Calculated properties

Calculations on Sr5Al10Si14O48 [P1] with r2SCAN meta-GGA yield an electron density of states mass of 0.55 m_e, an effective density of conduction states at 300 K of 1e+19 per cm³, a distance to the next conduction band of 0.29 eV, a hole density of states mass of 14 m_e, an effective density of valence states at 300 K of 1.3e+21 per cm³ and a distance to the next valence band of 0.13 eV.
Calculations on GaSiSe3 [C2/m] with r2SCAN+rVV10 yield an electron density of states mass of 2.0 m_e, an effective density of conduction states at 300 K of 7e+19 per cm³, a distance to the next conduction band of 0.18 eV, a hole mass of 0.88 m_e, a hole density of states mass of 1.5 m_e and an effective density of valence states at 300 K of 4.6e+19 per cm³.
Calculations on Ca(OH)I [C2/m] with r2SCAN+rVV10 yield an electron density of states mass of 0.32 m_e, an effective density of conduction states at 300 K of 4.6e+18 per cm³, a distance to the next conduction band of 0.99 eV, a hole mass of 1.0 m_e, a hole density of states mass of 2.2 m_e and an effective density of valence states at 300 K of 8.3e+19 per cm³.
With r2SCAN+U, we obtain for Sr2Co2O5 [Cm] an electron density of states mass of 12 m_e, an effective density of conduction states at 300 K of 1.1e+21 per cm³, a distance to the next conduction band of its spin of 0.00 eV, a distance to the conduction bottom of the other spin of 0.03 eV, a hole mass of 3.1 m_e and a hole density of states mass of 2.7 m_e.